{"formula": "AlMg", "sg": "Cmcm, orthorhombic", "xc": "LDA", "volume of the unit cell [Å³]": 150.1, "number of formula units Z": 4}
{"formula": "CeRu2BP", "sg": "Cmcm", "xc": "MACE-MPA-0 (machine-learned potential)", "conventional cell volume [Å³]": 310.6, "number of formula units Z": 4, "volume per atom [Å³]": 15.53}
{"formula": "HfGeSi4N8", "sg": "I-4, tetragonal", "xc": "GFN1-xTB (tight binding)", "cell volume [Å³]": 316.6, "number of atoms in the cell": 28}
{"formula": "Ti2Ta", "sg": "P63/mmc, hexagonal", "xc": "PBEsol", "volume of the unit cell (12 atoms) [Å³]": 198.2}
{"formula": "Ga2AsSb", "sg": "P3m1, trigonal", "xc": "r2SCAN", "volume of the conventional unit cell [Å³]": 103.2, "number of formula units Z": 1}
{"formula": "MoCaN2", "sg": "P63/mmc, hexagonal", "xc": "r2SCAN", "unit cell volume [Å³]": 89.76, "number of atoms in the cell": 8}
{"formula": "Ca5P8", "sg": "C2/m, monoclinic", "xc": "r2SCAN", "unit cell volume (26 atoms) [Å³]": 585.0, "volume per atom [Å³]": 22.50}
{"formula": "In4PAs3", "sg": "R-3m, rhombohedral", "xc": "r²SCAN+D3(BJ)", "unit cell volume (hexagonal axes) [Å³]": 527.7, "number of formula units Z": 3}
{"formula": "CoFeB2", "sg": "P21/m, monoclinic", "xc": "PBEsol", "volume of the conventional unit cell [Å³]": 61.09, "number of atoms in the cell": 8}
{"formula": "CuAgO2", "sg": "P21/c, monoclinic", "xc": "PBEsol", "volume of the conventional unit cell [Å³]": 91.07, "number of atoms in the cell": 8}
{"formula": "NbRbO3", "sg": "R3m, rhombohedral", "xc": "SevenNet-l3i5 (machine-learned potential)", "volume of the unit cell (hexagonal axes, 15 atoms) [Å³]": 215.4, "volume per atom [Å³]": 14.36}
{"formula": "ZrMgO3", "sg": "P4mm, tetragonal", "xc": "PBEsol+U", "unit cell volume (Z = 1) [Å³]": 69.57}
{"formula": "Hf3LaAs4", "sg": "Pbam, orthorhombic", "xc": "r²SCAN+rVV10", "unit cell volume [Å³]": 1042, "number of atoms in the cell": 48}
{"formula": "Hg3STe2", "sg": "Cmc21, orthorhombic", "xc": "Stillinger-Weber (force field)", "unit cell volume (Z = 4) [Å³]": 732.2}
{"formula": "Au3AgO4", "sg": "P-1, triclinic", "xc": "PBEsol", "remark": "doubtful: it relaxed to a cell whose proportions differ from the given one's by over 8%", "unit cell volume (Z = 2) [Å³]": 249.0}
{"formula": "baddeleyite-type TiO2", "sg": "P21/c, monoclinic", "xc": "PBEsol", "volume of the unit cell [Å³]": 114.7, "number of atoms in the cell": 12}
{"formula": "Ru4GeSi3", "sg": "R3, rhombohedral", "xc": "PBE", "volume of the unit cell (hexagonal axes) [Å³]": 326.9, "number of formula units Z": 3}
{"formula": "NbSrNO2", "sg": "P4/mmm, tetragonal", "xc": "revPBE0", "unit-cell volume [Å³]": 65.91, "number of atoms in the cell": 5}
{"formula": "In5Cl9", "sg": "R-3c, rhombohedral", "xc": "PBEsol", "conventional cell volume (hexagonal axes) [Å³]": 2258, "number of formula units Z": 6}
{"formula": "Al3NiSc2", "sg": "R-3m, rhombohedral", "xc": "r2SCAN", "cell volume V (hexagonal axes) [Å³]": 299.0, "number of atoms in the cell": 18, "volume per atom [Å³]": 16.61}
{"formula": "ordered Ga0.6Al0.4P0.6As0.4", "sg": "R3m, rhombohedral", "xc": "AM05", "unit cell volume (hexagonal axes, 30 atoms) [Å³]": 648.2}
{"formula": "Zr9C", "sg": "C2/m", "xc": "r2SCAN", "volume of the unit cell (80 atoms) [Å³]": 1715, "volume per atom [Å³]": 21.44}
{"formula": "LiCsCl2F8", "sg": "C2/m, monoclinic", "xc": "r2SCAN", "cell volume V [Å³]": 393.8, "number of formula units Z": 2}
{"formula": "Ge3Sb2S6", "sg": "R3m, rhombohedral", "xc": "LDA", "cell volume (hexagonal axes, Z = 3) [Å³]": 670.7}
{"formula": "MoOCl3", "sg": "P-421m, tetragonal", "xc": "r²SCAN+U+rVV10", "unit cell volume (Z = 4) [Å³]": 445.8}
{"formula": "NaCl-type TmP", "xc": "r2SCAN", "unit-cell volume (8 atoms) [Å³]": 176.9}
{"formula": "BiZrSc", "sg": "P4/nmm, tetragonal", "xc": "r2SCAN", "cell volume [Å³]": 146.5, "number of formula units Z": 2}
{"formula": "Si6C5Ge", "sg": "P31m, trigonal", "xc": "PBE", "unit cell volume (12 atoms) [Å³]": 143.3}
{"formula": "B1 SrS", "xc": "revPBE", "unit cell volume (8 atoms) [Å³]": 228.4}
{"formula": "A15 SnNb3", "sg": "Pm-3n, cubic", "xc": "PBE", "unit cell volume (8 atoms) [Å³]": 149.7}
{"formula": "Mn2NbHf", "sg": "P4/mmm, tetragonal", "xc": "r2SCAN", "unit-cell volume (Z = 1) [Å³]": 59.38}
{"formula": "PtK2H4", "sg": "I4/mmm, tetragonal", "xc": "PBEsol", "unit cell volume [Å³]": 249.4, "number of formula units Z": 2, "volume per atom [Å³]": 17.82}